Calculated properties

tetragonal GeO2(100)/AlTaO4(001) junction by r2SCAN+rVV10 with HSE06 band edges => valence band offset (GeO2 relative to AlTaO4) 0.496 eV, conduction band offset (GeO2 relative to AlTaO4) -0.737 eV
Ba4HfO6 in R-3c, neutral Ba vacancy, site 6a at 0 0 0.25, Ba-rich by r2SCAN => formation energy E_f 6.4 eV
triclinic PuNpRb2Br8 in P-1 by r2SCAN+rVV10 => closest Pu–Br contact distance 2.81 angstrom, closest Np–Br contact distance 2.82 angstrom, closest Rb–Br contact distance 3.33 angstrom
monoclinic Ir2La6AsSe3 in C2/m by r2SCAN+rVV10 => Re(ε) at 633 nm 9.6, imaginary part of the dielectric constant at a wavelength of 633 nm 3.3
hexagonal Sc2O2S in P6_3/mmc, interstitial S (S_i), at the defect's most favorable μ limit by r2SCAN with HSE06 band edges => formation energy (EF = Eg/2) 4.25 eV
monoclinic C4H8CuN4O8 in C2/c by HSE06 => calculated VBM–CBM gap 4.1 eV
monoclinic PaSrRb2S4 in P2/m by r2SCAN+rVV10 => magnitude of the spin contribution to the protactinium magnetic moment in the presence of SOC 0.85 μB, total spin moment M_spin with spin–orbit coupling (SOC) 0.93 μB per formula unit
CsKCeI5Br in Cm, 1 + 1 superlattice by r2SCAN => ρ 4.099 g/cm3, average distance from each atom to its closest neighbor 3.099 angstrom, a-axis lattice constant 14.49 angstrom, lattice constant b 8.366 angstrom, cell length c 6.965 angstrom, β (conventional cell) 99.83 degrees
HfTiSbAs in P-3m1 by r2SCAN => Bader volume averaged over Hf sites 14.8 Å^3, Bader volume averaged over Ti sites 11.1 Å^3, Bader volume averaged over Sb sites 30.6 Å^3, Bader volume averaged over As sites 25.1 Å^3
tetragonal ZnAg3Mg2Sc2 in P-4m2 by r2SCAN => Im ε_inter at ħω = 0.5 eV 78, Im ε_inter at ħω = 0.75 eV 45, Im ε_inter at ħω = 1 eV 28, Im ε_inter at ħω = 1.25 eV 18, Im ε_inter at ħω = 1.5 eV 10, Im ε_inter at ħω = 2 eV 8.5
KBiO3 in R-3, (0001) surface by r2SCAN => surface IP 4.7 eV
LaPt3P in I4mm by r2SCAN => (ρλ)_max (worst transport axis) 18.4 ×10⁻¹⁶ Ω m²
orthorhombic SnZnSbAs in I2_12_12_1 by r2SCAN+rVV10 => calculated SOC-corrected band gap 0.00 eV
GaNaGe2O6 clinopyroxene by r2SCAN => one-dimensional rms displacement of Na atoms at 298 K 0.114 angstrom, one-dimensional rms displacement of Ga atoms at 298 K 0.069 angstrom, one-dimensional rms displacement of Ge atoms at 298 K 0.067 angstrom, one-dimensional rms displacement of O atoms at 298 K 0.089 angstrom
Rh9IrZn2 in P4/mmm by r2SCAN => ratio of absorption cross-section to particle volume for a small sphere suspended in water at wavelengths of 400 to 700 nm 8.9 μm²/μm³, ratio of absorption cross-section to particle volume for a small sphere suspended in water at wavelengths of 700 to 1350 nm 1.8 μm²/μm³
SrSn3Ti4O12 in Amm2, at 12 GPa by evGW0@PBEsol => calculated minimum direct energy gap 2.944 eV
trigonal InAu6Y2 in P-3m1 by r2SCAN => Im ε_inter at ħω = 0.5 eV 99, Im ε_inter at ħω = 0.75 eV 85, Im ε_inter at ħω = 1 eV 45, Im ε_inter at ħω = 1.25 eV 29, Im ε_inter at ħω = 1.5 eV 21, Im ε_inter at ħω = 2 eV 16
orthorhombic MoNbO4 in P2_12_12 by r2SCAN+U => ρ 5.92 g/cm3, decomposition energy (negative if stable) 43 meV per atom
TaRuAs in F-43m, N on As's site by HSE06 => (0/-) level relative to the valence band maximum 0.64 eV, (0/-) level's depth below the conduction band minimum 0.69 eV, (-/2-) level relative to the valence band maximum 0.84 eV, (-/2-) level's depth below the conduction band minimum 0.49 eV, (2-/3-) level relative to the valence band maximum 1.14 eV, (2-/3-) level's depth below the conduction band minimum 0.19 eV
FeP3 in P-1 by r2SCAN => elastic constant C11 342 GPa, elastic constant C12 64.5 GPa, elastic constant C13 37.7 GPa, elastic constant C22 336 GPa, elastic constant C23 58.5 GPa, elastic constant C33 376 GPa
orthorhombic GaBaF5 in P2_12_12_1, Si replacing Ga (Si_Ga), at the defect's most favorable μ limit by r2SCAN with HSE06 band edges (remark: further charges may be stable) => formation energy (EF = Eg/2) -0.82 eV
monoclinic BeNaKF4 in P2_1/m by r2SCAN => me* (DOS) 0.58 m_e, NC (300 K) 1.1e+19 cm⁻³, energy separation to the next conduction band 2.86 eV, hole effective mass mp* 5.7 m_e, hole density-of-states effective mass 10 m_e, VB effective density of states at 300 K 8.2e+20 cm⁻³
hexagonal Zn2Sr2Sb2O in P6_3/mmc, for T = 300 K by r2SCAN => percentage ratio of third-order to harmonic forces under classical thermal sampling 22, percentage share of four-phonon interactions in the scattering of heat-conducting phonons 10, percentage contribution of tunneling to thermal conductivity 6
rhombohedral Zn2Pt6Ca3Sr in R3m by PET-MAD-S 1.6 (machine-learned potential) => incompressibility 110 GPa